Computed values

intermetallic ScNiAl4 in P2_1/m, (110) face, 11.4 Å thick / AM05 / DOS near EF (about ±0.2 eV) 0.463 states/eV per atom
strontium thorium hydride (Sr2ThH8) in Immm / DFT-r2SCAN / r.m.s. amplitude of vibration of strontium parallel to the a axis at 298 K 0.082 Å / RMS atomic displacement (Sr, b axis, 298 K) 0.097 Å / √⟨u_c²⟩ of Sr at 298 K 0.092 Å / r.m.s. amplitude of vibration of thorium parallel to the a axis at 298 K 0.072 Å / RMS atomic displacement (Th, b axis, 298 K) 0.069 Å / √⟨u_c²⟩ of Th at 298 K 0.068 Å
brannerite-type ZnV2O6 in C2/m, (100) surface, ending in half a plane of Zn over O / DFT-r2SCAN / mean in-plane tensile surface stress -2.2 N/m
magnesium osmium oxide (MgOsO4) in P2/c / DFT-HSE06 / formation energy per atom -1.4 eV/atom
Ta3Sb in Pm-3n / DFT-r2SCAN / number of 5d electrons per tantalum atom in filled states 4.2 / EF-referenced center of mass of the occupied Ta 5d partial DOS -2.15 eV / number of 5s electrons per antimony atom in filled states 1.4 / EF-referenced center of mass of the occupied Sb 5s partial DOS -11.12 eV / number of 5p electrons per antimony atom in filled states 3.4 / EF-referenced center of mass of the occupied Sb 5p partial DOS -4.74 eV
intermetallic CoNi2Ir3 in C2/m / DFT-r2SCAN / Vzz at the Co nucleus -4.72 ×10²¹ V/m² / asymmetry parameter of the electric field gradient at Co 0.47 / magnitude of the Co quadrupole coupling constant 47.9 MHz / highest Co NQR frequency 10.0 MHz / Vzz at the Ni nucleus 0.76 ×10²¹ V/m² / asymmetry parameter of the electric field gradient at Ni 0.91
V4Cr3Fe in P4/mmm / DFT-r2SCAN / optical absorption per unit volume of a small spherical particle in water between 400 and 700 nm 7.9 μm²/μm³ / optical absorption per unit volume of a small spherical particle in water between 700 and 1350 nm 5.0 μm²/μm³
intermetallic Mo2Ni8Pd in C2/m / DFT-r2SCAN / unscreened plasma frequency 2.78 eV / vF,rms 1.82 ×10⁵ m/s / ρλ 13.2 ×10⁻¹⁶ Ω m² / ħω_p,min 2.45 eV / largest intraband plasma frequency 2.93 eV / figure of merit ρλ along the optimal transport axis 11.8 ×10⁻¹⁶ Ω m²
calcium palladium phosphide (CaPdP) in Pmc2_1 / DFT-r2SCAN / C11 129 GPa / C12 38.1 GPa / C13 41.2 GPa / C22 210 GPa / C23 77.1 GPa / C33 178 GPa
intermetallic VMn2Pd9 in P4/mmm / DFT-r2SCAN / worst-axis resistivity scaling figure of merit ρ0 × λ 20.6 ×10⁻¹⁶ Ω m² / charge-current spin polarization Pj 10 %
Cs2SF6 in P-3m1 / DFT-HSE06 / calculated band gap 5.0 eV
intermetallic CaSc2Rh3 in P4/mmm / DFT-r2SCAN / ħω_p (intraband, unscreened) 5.38 eV / minimum unscreened plasma energy over polarizations 5.25 eV / lowest plasmon frequency 10.74 eV / −ε1/ε2 at 633 nm 0.66 / solar absorptance of an opaque sample 38 % / daylight transmission at 10 nm thickness 45 %
intermetallic LaPd2Zn2 in I4/mmm / DFT-r2SCAN / formation energy per atom -0.7 eV/atom
Ga5NAs4 in R3m / PET-OMAD-S (machine-learned potential) / GH 33.48 GPa / Young's modulus E in the Hill approximation 87.30 GPa / elastic tensor component C11 116.2 GPa / elastic tensor component C12 61.52 GPa / elastic tensor component C13 38.97 GPa / elastic tensor component C33 157.2 GPa
ErNi2Ge2 in I4/mmm / DFT-r2SCAN / average Bader charge of Er 1.68 e / average Bader charge of Ni -0.36 e / average Bader charge of Ge -0.48 e
intermetallic V2Ni9Cu in P4/mmm / DFT-r2SCAN / optical absorption per unit volume of a small spherical particle in water between 400 and 700 nm 8.9 μm²/μm³ / optical absorption per unit volume of a small spherical particle in water between 700 and 1350 nm 2.3 μm²/μm³